formula	system	method	result
L12 Pt₃Fe	(111) face, Pt3Fe termination above Pt3Fe	r2SCAN meta-GGA	magnetic moment within the atomic spheres of the uppermost Fe atoms 3.60 μ_B
heideite (Ti₂FeS₄)	(100) face, a half-occupied layer of Fe termination above S	r2SCAN meta-GGA	magnetic moment within the atomic spheres of the uppermost Fe atoms 2.89 μ_B; magnetic moment within the atomic spheres of the uppermost Ti atoms 0.47 μ_B